[r2SCAN] Mg5CuAg6 (Immm, No. 71): cell volume (Z = 2) = 416.4 Å³
[vdW-DF3-opt1] Cs3RbCu2As2 (Pm, No. 6): cell volume = 256.8 Å³, number of atoms in the cell = 8, volume per atom = 32.10 Å³
[PET-MAD-S 1.6 (machine-learned potential)] Tl2SnGeCl6 (P4/mmm, No. 123): cell volume = 306.1 Å³, number of atoms in the cell = 10
[MACE-MPA-0 (machine-learned potential)] Pd2NiSiGe2 (P-4m2, No. 115): cell volume (6 atoms) = 89.83 Å³
[r2SCAN+rVV10] SrYGaGeO6 (Pc, No. 7): cell volume (Z = 2) = 219.6 Å³
[r2SCAN] ZrNi5Si2 (Immm, No. 71): cell volume (Z = 2) = 199.2 Å³
[r2SCAN] LaCuAl6 (P4/mmm): cell volume (8 atoms) = 153.3 Å³, volume per atom = 19.16 Å³
[r2SCAN] LuGaN2 (P3m1, No. 156): cell volume = 51.20 Å³, number of formula units Z = 1
[PBEsol] Co4Pd3 (Immm): cell volume (Z = 2) = 173.4 Å³
[PET-OMAD-S (machine-learned potential)] RhCu (P4/nmm, No. 129): cell volume = 50.21 Å³, number of formula units Z = 2
[PET-OMat-S+D3(BJ) (machine-learned potential)] Hf2TiSnS8 (Cm, No. 8): cell volume = 506.4 Å³, number of formula units Z = 2
[r2SCAN] TlB2F7 (P3_1, No. 144): cell volume (Z = 3) = 427.5 Å³, volume per atom = 14.25 Å³
[r2SCAN] KBe4Sb3 (P4/mmm, No. 123): cell volume (Z = 1) = 175.2 Å³
[HSE06] Hf2In (P6_3/mmc, No. 194): cell volume = 130.6 Å³, number of atoms in the cell = 6
[BLYP] MgZn3Se4 (P-4m2, No. 115): cell volume (8 atoms) = 201.7 Å³, volume per atom = 25.22 Å³
[r2SCAN] Li2TeS3 (P2_1/c, No. 14): cell volume = 495.6 Å³, number of atoms in the cell = 24, volume per atom = 20.65 Å³